First-principles data

formula; space group; system; theory; remark; result; measured
orthorhombic ScCuAl4; Cmcm, orthorhombic; -; DFT-r2SCAN; -; "plasma energy ħω_p 3.72 eV; root-mean-square Fermi velocity 5.04 ×10⁵ m/s; bulk resistivity × electron mean free path 19.7 ×10⁻¹⁶ Ω m²; minimum plasma frequency 3.33 eV; largest intraband plasma frequency 4.06 eV; resistivity–mean free path product along the best axis 17.1 ×10⁻¹⁶ Ω m²"; -
bilayer with WTeSe on top of SnS; -; -; r²SCAN+rVV10 with HSE06 band edges; -; CBM of WTeSe relative to SnS -0.890 eV; -
monoclinic SrV2O6; C2/m, monoclinic; chlorine-on-oxygen substitution, Wyckoff position 4i (0.32, 0, 0.85); DFT-HSE06; The perfect crystal gains by a distortion that a defect or a carrier set off in another calculation, so it is probably unstable at 0 K, and these numbers are for the undistorted form; "(+/0) defect level above the top of the valence band 2.05 eV; (+/0) defect level below the bottom of the conduction band 1.95 eV"; -
hexagonal VC; P63/mmc, hexagonal; starting from the NiAs-type structure; PBEsol+DMFT; -; computed band gap 0.0 eV; VC (NaCl type, Fm-3m): band gap 0 eV (a metal, no gap)
monoclinic KTeO2F; P21/c, monoclinic; -; DFT-r2SCAN; -; computed band gap 4.2 eV; -
orthorhombic Nb2MoO8; Cmm2, orthorhombic; -; N12-SX; -; computed minimum direct band gap 3.238 eV; -
orthorhombic MgCd2ZnO4; Imma, orthorhombic; lithium-on-cadmium substitution, position 4a, x/a = 0, y/b = 0, z/c = 0; r²SCAN with HSE06 band edges; further charges may be stable; (+/-) defect level below the bottom of the conduction band 1.75 eV; -
film of hexagonal MoP(10-11) on tetragonal LaOF(001); -; -; r²SCAN+rVV10; -; "closest atomic contact across the interface 2.14 Å; interface dipole potential -0.05 eV"; -